Computed values

When Ca5AgGa2 (I4/mcm) is calculated with r2SCAN meta-GGA, the unit cell volume is 939.8 Å³, the number of atoms in the cell is 32 and the volume per atom is 29.37 Å³.

We ran PET-OMat-S (machine-learned potential) on vacancy-ordered double perovskite Rb2HfCl6 (Fm-3m) and found that its cell volume (36 atoms) is 1133 Å³.

When TaNiH3 (Cmcm) is calculated with r2SCAN meta-GGA, the unit cell volume (Z = 4) is 141.0 Å³.

We ran PET-OMat-S (machine-learned potential) on ReCr5 (P-1) and found that its unit cell volume is 73.35 Å³ and its number of formula units Z is 1.

When Zr6Mo3W (Amm2) is calculated with DFT (PBEsol) (remark: doubtful: it relaxed to a cell whose proportions differ from the given one's by over 8%), the cell volume V is 378.8 Å³, the number of formula units Z is 2 and the volume per atom is 18.94 Å³.

We ran r2SCAN meta-GGA on NaCu4Sb2 (R-3m) and found that its cell volume (hexagonal axes) is 395.9 Å³ and its number of atoms in the cell is 21.

When In2Al3P4Sb (R3m) is calculated with GFN1-xTB (tight binding), the volume of the unit cell (hexagonal axes) is 709.9 Å³, the number of formula units Z is 3 and the volume per atom is 23.66 Å³.

When ordered Hg0.2Zn0.8S (I-4) is calculated with r2SCAN meta-GGA, the unit cell volume is 413.6 Å³, the number of atoms in the cell is 20 and the volume per atom is 20.68 Å³.